{"formula": "trigonal Sc₃GaAl₂N₆", "sg": "P3m1, No. 156", "xc": "HSE06", "frequency of the lowest Γ-point optical mode (negative values denote imaginary frequencies) [cm^-1]": 78.56}
{"formula": "La4InSbS9", "sg": "P41212", "xc": "revPBE+D3", "formation energy from the elements [eV atom⁻¹]": -1.74}
{"formula": "tetragonal SrNiIrSn₂", "sg": "I-4m2, No. 119", "xc": "r²SCAN", "per-atom electron population of the occupied Sn(5p) states": 3.1, "occupied Sn 5p band center relative to the Fermi level [eV]": -3.17}
{"formula": "AuGeSi", "sg": "Pmm2", "xc": "HSE06", "calculated energy band gap [eV]": 0.00}